Simulation summary

| Crystal | Symmetry | Functional | Result |
|---|---|---|---|
| Fe4CsTe4 | Imm2 | DFT (r2SCAN) | conventional cell volume (Z = 4) 1148 Å³ |
| magnesium bismuthate | P321 | DFT (r2SCAN) | unit cell volume (Z = 3) 345.1 Å³ |
| CaRuRhAs2 | I-4m2 | optB88-vdW | volume of the conventional unit cell (10 atoms) 187.8 Å³ |
| Ti5Pt3 | Cmmm | DFT (r2SCAN) | unit cell volume (16 atoms) 252.3 Å³; volume per atom 15.77 Å³ |
| AgPd7 | Fm-3m | PET-OMAD-S (machine-learned potential) | volume of the conventional unit cell 471.5 Å³; number of formula units Z 4; volume per atom 14.74 Å³ |
| Pd2Ba3O4Br2 | I4/mmm | hybrid DFT (HSE06) | conventional cell volume 455.0 Å³; number of formula units Z 2 |
| Co2Rb6O7 | P2_1/c | r²SCAN+U | unit cell volume 609.0 Å³; number of atoms in the cell 30; volume per atom 20.30 Å³ |
| AlMo3Ge3Si2 | P1 | DFT (r2SCAN) | volume of the unit cell 129.6 Å³; number of atoms in the cell 9; volume per atom 14.40 Å³ |
| half-Heusler SnPtMn | F-43m | TM | volume of the conventional unit cell 231.1 Å³; number of formula units Z 4 |
| ZnLaCa | I4mm | DFT (r2SCAN) | cell volume V 183.8 Å³; number of atoms in the cell 6; volume per atom 30.63 Å³ |
| AlCuIrZr | F-43m | PET-OMat-S (machine-learned potential) | cell volume V (16 atoms) 252.2 Å³ |
| PtTi2C | R-3m | DFT (r2SCAN) | volume of the unit cell (hexagonal axes) 157.0 Å³; number of atoms in the cell 12 |
| GaInYN3 | C2/m | MACE-MPA-0 (machine-learned potential) | cell volume 305.6 Å³; number of atoms in the cell 24 |
| Ga3BN2Sb2 | Pm | DFT-PBEsol | unit cell volume 132.1 Å³; number of formula units Z 1 |
| Nb3TaN4 | C2/m | DFT (r2SCAN) | unit cell volume 172.8 Å³; number of formula units Z 2 |
| B2 NiAl | Pm-3m | DFT (r2SCAN) | conventional cell volume (Z = 1) 23.40 Å³ |
| In4AsPSb2 | Pm | DFT-PBE | volume of the unit cell 256.2 Å³; number of formula units Z 1; volume per atom 32.02 Å³ |
| MgLi2Sb | P6_3/mmc | DFT-PBE | unit cell volume 178.3 Å³; number of formula units Z 2; volume per atom 22.29 Å³ |
| CdIn2S2Se2 | C2 | r²SCAN+D3(BJ) | unit cell volume 379.3 Å³; number of atoms in the cell 14 |
| HfZr4Ag | P4/mmm | PET-OMat-S (machine-learned potential) | unit-cell volume (6 atoms) 132.5 Å³ |
| Pd2NpSb | P2_1/m | r²SCAN+rVV10 | conventional cell volume (Z = 2) 162.6 Å³; volume per atom 20.33 Å³ |
| A-lanthanum sesquioxide | - | PBE+D3 | cell volume V 81.17 Å³; number of formula units Z 1 |
| Al6Ag6Y2La | Fmmm | DFT (r2SCAN) | unit cell volume 1229 Å³; number of formula units Z 4 |
| Sc4As3Se | Cmmm | hybrid DFT (HSE06) | volume of the unit cell (Z = 2) 325.3 Å³ |